Calculated properties

| compound | space group | functional | remark | result |
|---|---|---|---|---|
| hexagonal GaN | - | PBEsol+D3(BJ) | - | cell volume (Z = 2) 45.39 Å³; volume per atom 11.35 Å³ |
| Sr2PtPd3 | R-3m | MACE-MPA-0 (machine-learned potential) | - | cell volume (hexagonal axes) 373.7 Å³; number of formula units Z 3 |
| MnCo2 | Cmcm | PBEsol | - | cell volume 119.3 Å³; number of formula units Z 4 |
| CsCeS2 | R-3m | r2SCAN | - | cell volume (hexagonal axes) 385.6 Å³; number of atoms in the cell 12 |
| Bi4Cu2O4Te3 | I4/mmm | HSE06 | - | cell volume 511.9 Å³; number of atoms in the cell 26 |
| ThAl2 | P6/mmm | SevenNet-l3i5 (machine-learned potential) | - | cell volume 70.30 Å³; number of formula units Z 1 |
| Rh | Fm-3m | GFN1-xTB (tight binding) | - | cell volume (4 atoms) 57.01 Å³; volume per atom 14.25 Å³ |
| Cs2GeF6 | P-3m1 | PET-MAD-S 1.6+D3(BJ) (machine-learned potential) | - | cell volume 158.5 Å³; number of formula units Z 1; volume per atom 17.61 Å³ |
| MgMnTe2 | P3m1 | PBEsol | not the ground state | cell volume 127.3 Å³; number of formula units Z 1 |
| Zn2SeS | P-4m2 | LDA | - | cell volume 80.87 Å³; number of formula units Z 1 |
| In5NPSb3 | Cm | PBEsol | - | cell volume 555.9 Å³; number of atoms in the cell 20 |
| Ta2NbPt3Al6 | Cmmm | PBEsol | - | cell volume 367.6 Å³; number of formula units Z 2 |